When MgTe in Fm-3m, No. 225 is calculated with PBEsol, the conventional cell volume is 205.8 Å³ and the number of formula units Z is 4.

When Sn2SSe in R-3m is calculated with r²SCAN+rVV10, the conventional cell volume (hexagonal axes, 12 atoms) is 305.3 Å³ and the volume per atom is 25.44 Å³.

We ran optB86b-vdW on Tl2PdCs2 in I4/mmm, No. 139 and found that its conventional cell volume (Z = 2) is 365.7 Å³.

We ran LDA on WHfGeSiO8 in P-1, No. 2 and found that its conventional cell volume (12 atoms) is 119.7 Å³ and its volume per atom is 9.977 Å³.

We ran PET-MAD-S 1.6 (machine-learned potential) on PtSO4 in I-4, No. 82 and found that its conventional cell volume (Z = 2) is 145.5 Å³ and its volume per atom is 12.13 Å³.

When rock-salt NaF is calculated with BLYP, the conventional cell volume (Z = 4) is 106.4 Å³.

When Ni8As in I4/mmm, No. 139 is calculated with PBE, the conventional cell volume (Z = 2) is 201.1 Å³ and the volume per atom is 11.17 Å³.

We ran r2SCAN on InReO4 in I41/a and found that its conventional cell volume is 420.5 Å³ and its number of formula units Z is 4.

When LiHfIrSn in F-43m is calculated with r2SCAN, the conventional cell volume (Z = 4) is 265.2 Å³.

When TbB2C2 in P4/mbm, No. 127 is calculated with r2SCAN, the conventional cell volume (Z = 2) is 102.6 Å³ and the volume per atom is 10.26 Å³.

When Sn2SiGeO8 in Immm, No. 71 is calculated with r2SCAN, the conventional cell volume is 246.1 Å³ and the number of formula units Z is 2.

When Al2SrS4 in I422, No. 97 is calculated with r2SCAN, the conventional cell volume is 330.7 Å³ and the number of atoms in the cell is 14.